Calculated properties

| crystal | symmetry | method | result |
|---|---|---|---|
| tetragonal HfZrTiSiO<sub>8</sub> | I-4m2 | MACE-MPA-0 (machine-learned potential) | unit cell volume 285.7 Å³; number of atoms in the cell 24 |
| orthorhombic ZrSnGe | Cmcm | r2SCAN | unit cell volume (Z = 52) 3387 Å³; volume per atom 21.71 Å³ |
| tetragonal MgZnGa<sub>5</sub> | P4/mmm | r2SCAN | unit cell volume 125.9 Å³; number of atoms in the cell 7 |
| purple plague (AuAl<sub>2</sub>) | - | r2SCAN | unit cell volume (Z = 4) 217.1 Å³ |